DFT results

WRu3 (P63/mmc), (10-11) surface, ending in 2 Ru over WRu / r2SCAN / surface energy per unit area 3.12 J m-2
Li2CuSb (P4/nmm), (201) surface / r2SCAN / surface energy per unit area 0.53 J m-2
orthorhombic ScSbTe (Pnma, #62), (001) slab / r2SCAN+rVV10 (remark: perhaps lowered by a distortion) / surface energy per unit area 0.72 J m-2
cubic CaCdSi (F-43m, #216), (111) slab / r2SCAN+rVV10 / surface energy per unit area 0.73 J m-2
Ti3P (P42/n), (001) surface, ending in Ti (out of TiP) over P (out of TiP) and Ti / r2SCAN / surface energy per unit area 2.15 J m-2
tetragonal Cu2HgTiSe4 (P-42m, #111), (001) slab / r2SCAN / surface energy per unit area 0.49 J m-2
Zr3NbCo8 (R3m), (11-20) surface / r2SCAN / surface energy per unit area 2.46 J m-2
rhombohedral Ca9Nb7O24 (R-3, #148), (0001) slab / PBEsol / surface energy per unit area 1.22 J m-2
rhombohedral Ac2Ga2Te (R-3m, #166), (10-17) slab / r2SCAN+rVV10 / surface energy per unit area 1.00 J m-2
tetragonal Ti2VIn (P4/mmm, #123), (101) slab, half a layer of V termination above Ti / r2SCAN / surface energy per unit area 1.87 J m-2
LiHfMnH6 (F-43m), (331) surface, no spin / r2SCAN (remark: may be polar) / surface energy per unit area 1.47 J m-2
Ca5Pd2 (C2/c), (100) surface, ending in Ca over Pd / r2SCAN / surface energy per unit area 0.59 J m-2
KCu4S3 (P4/mmm), (103) surface / r2SCAN (remark: perhaps lowered by a distortion) / surface energy per unit area 0.32 J m-2
trigonal Ca7ZnMn8Te8O48 (P312, #149), (0001) slab / r2SCAN+U / surface energy per unit area 1.02 J m-2
Co2ZrAl (Fm-3m), (110) surface / r2SCAN / surface energy per unit area 2.22 J m-2
Cs4Na2Li2Cu2Ga2Se5S3 (C2), (001) surface / r2SCAN / surface energy per unit area 0.29 J m-2
Zr2Ga (I4/mcm), (211) surface / r2SCAN / surface energy per unit area 1.79 J m-2
tetragonal SrCaHgSn (P4/nmm, #129), (101) slab / r2SCAN / surface energy per unit area 0.57 J m-2
SrCaAu2As2 (P-3m1), (01-12) surface / r2SCAN+rVV10 / surface energy per unit area 0.91 J m-2
β-zinc orthophosphate, (100) slab / r2SCAN / surface energy per unit area 0.56 J m-2
tetragonal Ta2Os5GeB2 (P4/mbm, #127), (100) slab / PBEsol / surface energy per unit area 3.17 J m-2
LaAsO4 (I41/a), (101) surface, ending in La over O / r2SCAN / surface energy per unit area 1.00 J m-2
monoclinic NiTi2S4 (C2/m, #12), (100) slab, half a layer of Ni termination above 2 S / r2SCAN / surface energy per unit area 0.53 J m-2
TiPdZnAl (F-43m), (110) surface, 6.5 Å film / r2SCAN+SOC / surface energy per unit area 1.50 J m-2